With r2SCAN+rVV10 with the gap of HSE06, with independent particles, we obtain for Ge1 S2 Sr2 Te2 (space group P2_1/m, monoclinic) an extinction coefficient k of the film at 248 nm of 1.43 and a thin-film refractive index (n) at λ = 248 nm of 3.02.